{"compound": "MnSnTe4", "space_group": "P2/m", "method": "r²SCAN with spin–orbit coupling", "spin-only magnetisation [T]": 0.20}
{"compound": "ZrPt5Si", "space_group": "P4/mmm", "method": "DFT-r2SCAN", "plasma energy [eV]": 3.12, "rms electron group velocity at EF [×10⁵ m/s]": 5.66, "ρ·λ [×10⁻¹⁶ Ω m²]": 36.0, "minimum plasma frequency [eV]": 3.05, "ħω_p (max) [eV]": 3.25, "ρλ along the most favorable axis [×10⁻¹⁶ Ω m²]": 29.1}
{"compound": "BaGeTeO6", "space_group": "P312", "system": "antisite Ge on the Te sublattice (GeTe)", "method": "DFT-HSE06", "(0/-) defect level above the top of the valence band [eV]": 1.75, "(0/-) defect level below the bottom of the conduction band [eV]": 3.28, "(-/2-) defect level above the top of the valence band [eV]": 2.37, "(-/2-) defect level below the bottom of the conduction band [eV]": 2.65}
{"compound": "Si(001)/ZrSi2(010) heterointerface with C atoms occupying Si sites", "system": "1.69×10¹⁴/cm²", "method": "DFT-HSE06", "remark": "another sort of site lies lower; the contact is strongly strained; a lone dopant may differ; an idealized interface; the same calculation in r2SCAN failed its lab check", "energy with respect to the main interfacial site when replacing Si in the silicon interior [eV]": 0.14, "energy change on moving the impurity from the main interface site to a substitutional site in the third atomic layer of Si [eV]": 0.17, "E(Si site, 1st atomic layer of Si) − E(main interface site) [eV]": 0.00, "energy difference, interfacial interstitial minus principal interface site [eV]": -0.45, "E(Si site, bulk ZrSi2) − E(main interface site) [eV]": 1.51}
{"compound": "YSc2AuO", "space_group": "P4/mmm", "method": "DFT-r2SCAN", "quadrupole asymmetry parameter for yttrium": 0.00, "principal EFG component Vzz at the Sc site [×10²¹ V/m²]": -1.79, "quadrupole asymmetry parameter for scandium": 0.62, "absolute value of eQV_zz/h at the scandium nucleus [MHz]": 9.50, "highest Sc NQR frequency [MHz]": 1.95}
{"compound": "chalcopyrite CuAlS2", "space_group": "I-42d", "system": "temperature: 300, mass of: Cu, mass: 27.0", "method": "Boltzmann equation in r²SCAN, with Cu's mass set to 27", "share of κ_lat due to interband phonon tunnelling at room temperature (r2SCAN, Boltzmann equation, mass substitution on one element) [%]": 1.46, "Γ_4ph/Γ_total of heat-carrying phonons at room temperature (r2SCAN, BTE, mass of one element changed) [%]": 12.4, "phonon MFP at 50% κL accumulation at room temperature from the r2SCAN BTE with the atomic mass of one element modified [nm]": 214.2, "κph,a (300 K, r2SCAN BTE, modified mass for one atomic species) [W m-1 K-1]": 12.85, "b-direction κph at room temperature from the Peierls–Boltzmann equation at the r²SCAN level, with one element assigned a different atomic mass [W m-1 K-1]": 12.85, "r²SCAN Boltzmann transport lattice thermal conductivity κ_lat along c at room temperature with an artificial mass for one element [W m-1 K-1]": 13.64}
{"compound": "Pnma Mg2SiO4(010)/R-3c AlF3(01-12) stack", "method": "r²SCAN+rVV10", "work per unit area to separate the interface into two free surfaces [J m-2]": 2.17, "shortest film–substrate distance [angstrom]": 1.81, "interfacial dipole energy [eV]": -2.58}
{"compound": "SrSnSe3", "space_group": "Pnma", "system": "absolute temperature 300 K", "method": "r²SCAN+rVV10", "κ-weighted median phonon group velocity for transport along the most conductive direction [km/s]": 1.4, "median τ of heat-carrying phonons along the κ_max direction [ps]": 5.0}